r2SCAN + SOC gives Li2B2Se5 (C2/c) an intrinsic Seebeck coefficient along the direction of highest electrical conductivity at 900 K of -636 μV K⁻¹.
DFT (r2SCAN) predicts that SnNaCl3 (#161) has a high-frequency dielectric constant ε∞ (r2SCAN) of 3.29.
r2SCAN with HSE06 band edges predicts that a titanium self-interstitial in cubic Ti3Zn2O8 (remark: further charges may be stable) has a PL FWHM (300 K, hole capture, initial charge +3) of 0.60 eV.
DFT (r2SCAN) predicts that Zn4Ag (#71) has a plasma frequency of 8.64 eV, a Fermi-surface rms average of vF of 13.1 ×10⁵ m/s, a figure of merit ρ0λ of 9.03 ×10⁻¹⁶ Ω m², an ωp,min of 7.52 eV, a largest principal plasma frequency of 9.35 eV and a ρ0λ along the best axis of 7.94 ×10⁻¹⁶ Ω m².
r2SCAN shifted to the HSE06 gap predicts that MgK3H5 (#140) has a refractive index perpendicular to the c axis at 589 nm of 1.65 and a refractive index along the c axis at 589 nm of 1.66.
r2SCAN+rVV10 predicts that Bi2Ge2Se5 (#164) has a G of 26 GPa and a modulus of elasticity in tension of 65 GPa.
r2SCAN+rVV10 predicts that Hf0.58Zr0.36Si0.06OxNy glass (N/(N+O) = 0.5) (remark: a learned potential made the glass) has a density (d) of 8.089 g cm⁻³, a modulus of elasticity in tension of 163 GPa, a ⟨CN_cation⟩ of 5.83, a mean nearest-neighbour bond distance of 2.134 angstrom and a formation energy E_f of -2.63 eV atom⁻¹.
DFT (r2SCAN) gives a Mo2W2Nb3(10-11) slab (#166) (3.8 Å slab) a nearest-neighbor distance averaged over all atoms of 2.467 angstrom, a film thickness (nucleus to nucleus) of 2.520 angstrom and a shortest nearest-neighbor distance of 2.302 angstrom.
DFT (r2SCAN) gives ordered Ga0.2Al0.8As (#119) an εs of 10.8.
r2SCAN+U predicts that CrMn5O8 (#12) (300 K) has a median mean free path of heat-carrying phonons of 64 nm, a median group velocity of heat-carrying phonons of 3.4 km s⁻¹ and a median phonon scattering time for heat-carrying modes of 16 ps.
DFT (r2SCAN) gives antiperovskite AlY3C a net magnetic moment μ of 0.00 μB per atom.
DFT (r2SCAN) gives IrLa4Ge (#11) a net magnetic moment μ of 0.12 μB per atom.
optB86b-vdW gives Ge3Te4 (R-3m) a volume per atom of 27.4 Å³ per atom.
hybrid DFT (HSE06) gives Fe on Mg's site in Y2MgSe4 (Fd-3m) a (+1/0) thermodynamic transition level above the valence band edge of 0.40 eV and a (+1/0) thermodynamic transition level below the conduction band edge of 1.77 eV.
DFT (r2SCAN) gives AmBiBa2O6 (#12) a me*[010] of 1.3 m_0 and an electron effective mass at 4° from the a axis of 4.6 m_0.
r2SCAN+rVV10 predicts that AcSbS3 (#14) has a volume per atom of 25.9 Å³ per atom.
r2SCAN+rVV10 predicts that AgTlTe3 (#15) has a ΔHf of -0.10 eV atom⁻¹.
DFT (r2SCAN) predicts that palmierite-type V2Pb3O8 has a m*_DOS (electrons) of 12 m_0, a NC (300 K) of 1e+21 cm^-3, an energy offset of the second conduction band from the first of 0.00 eV, an effective hole mass of 2.0 m_0, a hole DOS effective mass of 7.3 m_0 and an effective density of states in the valence band at 300 K of 5e+20 cm^-3.
hybrid DFT (HSE06) gives La2MgGeO6 (R-3) a net magnetic moment μ of 0.00 μB per atom.
r2SCAN-L gives Ta4AlGe (I422) a volume per atom of 16.9 Å³ per atom.
r2SCAN+rVV10 predicts that CdAgYCl6 (#163) has a Bader partial charge averaged over Ag sites of 0.67 e, a Bader partial charge averaged over Y sites of 2.18 e, a Bader partial charge averaged over Cd sites of 1.22 e and a Bader partial charge averaged over Cl sites of -0.68 e.
anisotropic Eliashberg theory in r2SCAN predicts that BeCr2SiB2 (#38) has an anisotropic Eliashberg Tc (r2SCAN) of 0.0 K.
DFT (r2SCAN) predicts that KRb5Cu2Br4 (C2/m) has a modulus of rigidity (Hill average) of 6.20 GPa, a Young's modulus (Voigt–Reuss–Hill average) of 15.82 GPa, a νH of 0.276, a polycrystalline longitudinal elastic wave velocity vl of 2.561 km s⁻¹ and a shear sound speed (polycrystalline) of 1.424 km s⁻¹.
DFT (r2SCAN) predicts that Co6Hf2B (#225) has a maximum local magnetic moment of 0.70 Bohr magnetons, a magnetization of 0.32 T, an absolute value of the spin polarization at EF of 88 % and a FM stabilisation energy against the most favourable competing order of 53 meV per magnetic atom.
DFT (r2SCAN) gives TaAs (#109) a root mean square atomic displacement (Ta, ∥ c, 298 K) of 0.054 angstrom, a 298 K rms displacement ⟨u_⊥c²⟩^(1/2) of tantalum atoms of 0.053 angstrom, a root mean square atomic displacement (As, ∥ c, 298 K) of 0.058 angstrom and a 298 K rms displacement ⟨u_⊥c²⟩^(1/2) of arsenic atoms of 0.056 angstrom.
DD-RSH-CAM predicts that VTaMgO6 (#8) has a calculated E_gap of 5.08 eV.
hybrid DFT (HSE06) predicts that a bismuth vacancy in In3BiS4 (#9) (remark: further charges may be stable) has a (+1/−1) thermodynamic transition level above the valence band edge of 1.03 eV and a (+1/−1) thermodynamic transition level below the conduction band edge of 0.17 eV.
HSE06 + SOC gives electrons in Ba3Bi2TeO9 (P-3c1) a maximum PF/τ at 300 K of 2.9 ×10¹⁰ W/(m K² s), a maximum PF/τ at 600 K of 7.1 ×10¹⁰ W/(m K² s) and a maximum PF/τ at 900 K of 12 ×10¹⁰ W/(m K² s).
DFT (r2SCAN) predicts that OsBaCs2O6 (#225) has a second-order elastic constant C11 of 136 GPa, a second-order elastic constant C12 of 37.3 GPa and a second-order elastic constant C44 of 23.8 GPa.
DFT (r2SCAN) gives NiTiAs (#189) an average spin moment per Ti atom including induced moments of 0.72 Bohr magnetons.
r2SCAN+rVV10 predicts that PaO2Cl (Cmcm) has an E_vac − E_CBM (monolayer) of 5.16 eV, a monolayer thickness excluding van der Waals radii of 7.24 angstrom, a bulk interlayer spacing of 9.36 angstrom and a nearest atom-pair distance across the interlayer gap of 3.61 angstrom.
r2SCAN + SOC gives CuLi2Cl4 (#12) an orbital moment per Cu atom for M ∥ [0.55 0 1] of 0.022 Bohr magnetons and an orbital moment μL of Cu for b-axis magnetisation of 0.027 Bohr magnetons.